Simulation summary

Compound	Symmetry	Method	AFM ordering temperature (TN) [K]	TMF [K]	Paramagnetic Curie temperature θp [K]	Magnon energy bandwidth [meV]	max. magnon speed [km/s]	Lowest magnon velocity [km/s]
Al2VBr8	C2/m	r2SCAN+U+rVV10	1.7	3.6	-3.7	0.62	0.54	0.13